Simulation summary

crystal & symmetry & functional & result \\
\hline
rhombohedral Sc$_{2}$CF$_{2}$ & R-3m, no. 166 & r2SCAN+rVV10 shifted to the HSE06 gap & real part of the refractive index at 589 nm with the electric field perpendicular to c 3.30; refractive index along the c axis at 589 nm 2.40 \\
monoclinic Rb$_{3}$CmO$_{4}$ & P2/c, no. 13 & r2SCAN shifted to the HSE06 gap & n at 589 nm along the indicatrix axis 19° from the crystallographic c axis 1.63; refractive index at 589 nm in a direction 38° from the a axis 2.12; real part of the refractive index for E ∥ b at 589 nm 2.17 \\
orthorhombic C$_{4}$H$_{7}$InO$_{5}$ & Cmcm, no. 63 & r2SCAN+rVV10 shifted to the HSE06 gap & refractive index along the a axis at 589 nm 1.54; real part of the refractive index for E ∥ b at 589 nm 1.54; refractive index along the c axis at 589 nm 1.66 \\
monoclinic KFeAsF$_{6}$ & C2, no. 5 & r2SCAN+U shifted to the HSE06 gap & real part of the refractive index for E ∥ b at 589 nm 1.51; n at 589 nm along the indicatrix axis 9° from the crystallographic c axis 1.53; index of refraction at 589 nm approximately perpendicular to the bc-plane 1.59 \\
KLuP2O7 & P21/c & r2SCAN shifted to the HSE06 gap & refractive index at 589 nm in a direction 10° from the a axis 1.57; real part of the refractive index for E ∥ b at 589 nm 1.59; RI at 589 nm (close to the ab-plane normal) 1.59 \\
Ba2As2TeO9 & P-1 & r2SCAN shifted to the HSE06 gap & refractive index at 589 nm in a direction 22° from the a axis 1.80; n at 589 nm along the indicatrix axis 35° from the crystallographic c axis 1.88; refractive index at 589 nm for light polarized at 52° to b 1.88 \\
orthorhombic TlCu$_{2}$Br$_{2}$Cl & Cmcm, no. 63 & r2SCAN+rVV10 shifted to the HSE06 gap & refractive index along the a axis at 589 nm 2.18; real part of the refractive index for E ∥ b at 589 nm 2.10; refractive index along the c axis at 589 nm 2.22 \\
C15H12N2O4 & P-1 & r2SCAN+rVV10 shifted to the HSE06 gap & n at 589 nm along the indicatrix axis 39° from the crystallographic c axis 1.66; refractive index at 589 nm in a direction 47° from the a axis 1.90; refractive index at 589 nm for light polarized at 33° to b 2.03 \\
orthorhombic Tb(SeO$_{3}$)Cl & Pnma, no. 62 & r2SCAN shifted to the HSE06 gap & refractive index along the a axis at 589 nm 1.76; real part of the refractive index for E ∥ b at 589 nm 1.81; refractive index along the c axis at 589 nm 1.87 \\
trigonal SbP$_{2}$O$_{6}$F$_{2}$ & P-3, no. 147 & r2SCAN+rVV10 shifted to the HSE06 gap & real part of the refractive index at 589 nm with the electric field perpendicular to c 1.75; refractive index along the c axis at 589 nm 1.64 \\
monoclinic HS$_{2}$IO$_{8}$ & P2$_{1}$/c, no. 14 & r2SCAN+rVV10 shifted to the HSE06 gap & RI (λ = 589 nm, ⊥ ab plane) 1.63; real part of the refractive index for E ∥ b at 589 nm 1.91; refractive index along the a axis at 589 nm 1.94 \\
triclinic CsIn$_{2}$PuCl$_{6}$ & P1, no. 1 & r2SCAN+rVV10 shifted to the HSE06 gap & refractive index at 589 nm for light polarized at 13° to b 1.83; n at 589 nm along the indicatrix axis 42° from the crystallographic c axis 1.86; refractive index at 589 nm in a direction 33° from the a axis 1.87 \\
monoclinic BaZn$_{2}$(AsO$_{4}$)$_{2}$ & P2$_{1}$/c, no. 14 & r2SCAN shifted to the HSE06 gap & n at 589 nm along the indicatrix axis 11° from the crystallographic c axis 1.68; refractive index at 589 nm in a direction 13° from the a axis 1.69; real part of the refractive index for E ∥ b at 589 nm 1.69 \\
orthorhombic Pb$_{3}$TeO$_{4}$I$_{2}$ & Amm2, no. 38 & r2SCAN shifted to the HSE06 gap+SOC & refractive index along the a axis at 589 nm 2.80; real part of the refractive index for E ∥ b at 589 nm 2.78; refractive index along the c axis at 589 nm 2.59 \\
GaUBr6 & C2/m & r2SCAN+rVV10 shifted to the HSE06 gap & n at 589 nm along the indicatrix axis 18° from the crystallographic c axis 1.45; refractive index at 589 nm for light polarized at 9° to b 2.22; refractive index at 589 nm in a direction 35° from the a axis 2.52 \\
orthorhombic CuMg$_{14}$CoO$_{16}$ & Pmmm, no. 47 & r2SCAN+U shifted to the HSE06 gap & refractive index along the a axis at 589 nm 1.95; real part of the refractive index for E ∥ b at 589 nm 1.74; refractive index along the c axis at 589 nm 1.70 \\